We ran r2SCAN+rVV10 on CuZn (110) deposited on NbC (001) (rock salt structure) and found that its reversible work per unit area to separate the interface into two free surfaces is 1.92 J m-2, its work of adhesion (limited to the metal's work of cohesion) is 1.92 J m-2, its wetting angle is 79 degrees and its interfacial separation is 2.26 Å.
When a R-3m Al4C3 (0001)/R-3m YOF (0001) stack is calculated with r2SCAN+rVV10, the work per unit area to separate the interface into two free surfaces is 0.43 J m-2, the shortest distance across the interface is 2.01 Å and the interface dipole is 0.65 eV.
We ran r2SCAN+rVV10 on an Im-3m Li (100)/Fd-3m LaPt2 (100) stack and found that its work per unit area to separate the interface into two free surfaces is 2.13 J m-2, its shortest distance across the interface is 2.42 Å and its contact potential difference Φ(Li) − Φ(LaPt2) is -0.927 eV.
We ran r2SCAN+rVV10 on a Pm-3m LaCd (100)/Fm-3m Cu (100) stack and found that its work per unit area to separate the interface into two free surfaces is 2.40 J m-2, its shortest distance across the interface is 2.78 Å and its contact potential difference Φ(LaCd) − Φ(Cu) is -1.83 eV.